Computed values

r2SCAN+rVV10 predicts that SrLaY2Se4 [P2/m] has a maximum ρλ over the transport axes of 19.3 ×10⁻¹⁶ Ω m².